Calculated properties

Crystal & Symmetry & Theory & Remark & Result \\
\hline
Ge3STe5 & P3m1, trigonal & rVV10 & - & unit cell volume 251.7 Å³; number of atoms in the cell 9 \\
Dy2Mo2O7 pyrochlore & - & r2SCAN meta-GGA & - & unit cell volume 1079 Å³; number of formula units Z 8 \\
LiN3Zr2 & P-3m1, trigonal & PET-OMat-S (machine-learned potential) & - & unit cell volume (Z = 1) 71.72 Å³; volume per atom 11.95 Å³ \\
stannite-type copper magnesium tin selenide & - & PET-OMAD-S+D3(BJ) (machine-learned potential) & - & unit cell volume (16 atoms) 364.1 Å³; volume per atom 22.76 Å³ \\
1T-tantalum(IV) selenide & P-3m1, trigonal & DFT-LDA & - & unit cell volume 61.13 Å³; number of formula units Z 1 \\
BaP2Pd2 & I4/mmm, tetragonal & GGA-PBEsol & - & unit cell volume 201.2 Å³; number of formula units Z 2 \\
Au2BiIn & Pmmn, orthorhombic & SevenNet-0 (machine-learned potential) & doubtful: it relaxed to a cell whose proportions differ from the given one's by over 8% & unit cell volume 199.7 Å³; number of atoms in the cell 8 \\
ordered InAsS0.5Te2.5 & R3m, rhombohedral & r²SCAN+rVV10 & - & unit cell volume (hexagonal axes) 844.6 Å³; number of atoms in the cell 30; volume per atom 28.15 Å³ \\
GeMgSb2 & I-42d, tetragonal & HSE06 hybrid DFT & - & unit cell volume 501.4 Å³; number of atoms in the cell 16; volume per atom 31.33 Å³ \\
Hf3SSe3Te2 & P1, triclinic & rVV10 & - & unit cell volume (Z = 1) 248.9 Å³ \\
InPd2 & Fd-3m, cubic & OFR2 & - & unit cell volume (24 atoms) 415.3 Å³ \\
bcc elemental iron & Im-3m, cubic & HSEsol & - & unit cell volume 23.80 Å³; number of atoms in the cell 2 \\
ReSeTe & F-43m, cubic & r²SCAN+rVV10 & - & unit cell volume (48 atoms) 1071 Å³; volume per atom 22.31 Å³ \\
C4NiSc3 & Immm, orthorhombic & r2SCAN meta-GGA & - & unit cell volume 177.6 Å³; number of atoms in the cell 16 \\
S3Se4Sn4Te & P3m1, trigonal & rev-vdW-DF2 & - & unit cell volume 308.4 Å³; number of formula units Z 1 \\
proustite silver orthothioarsenite & - & r²SCAN+rVV10 & - & unit cell volume (hexagonal axes, 42 atoms) 877.0 Å³; volume per atom 20.88 Å³ \\